At the PET-OMat-S (machine-learned potential) level, InGaAl2Sb4 (Amm2) shows an elastic Debye temperature of 236.4 K.
At the DFT-LDA level, Cs2K2ZnBi2 (R-3m) shows an elastic Debye temperature of 113.2 K.
At the GGA-PBEsol level, Hf2MnCdC (P4/mmm) shows an elastic Debye temperature of 370.8 K.
According to DFT-LDA, β-CsSiH3 has an elastic Debye temperature of 180.8 K.
At the PET-OMat-S+D3(BJ) (machine-learned potential) level, In5P4As (Imm2) shows an elastic Debye temperature of 274.3 K.
According to HSE, LaPdGaSi (Cmcm) has an elastic Debye temperature of 331.6 K.
At the r²SCAN level, Ag7In (Pmmm) (in the unit cell of Ag7Al) shows an elastic Debye temperature of 226.7 K.
At the HSE level, Sr2La2O2Te3 (C2/m) shows an elastic Debye temperature of 187.6 K.